Calculated properties

Ba$_2$AgZn$_4$Ga$_3$ (P$\bar{4}$m2, no. 115), neutral Zn vacancy, 2g site at (0, 0.5, 0.88), under Zn-rich conditions | r2SCAN | formation energy of the unrelaxed defect 1.15 eV | net magnetic moment change Δμ 0.0 μ_B